Compound; Space group; Method; Remark; Result
Br2Mg; P-3m1, trigonal; BLYP; it relaxed far from the starting structure; unit cell volume (3 atoms) 150.0 Å³
Al3As8In5; R3m, rhombohedral; DFT-PBEsol; -; unit cell volume (hexagonal axes, 48 atoms) 1252 Å³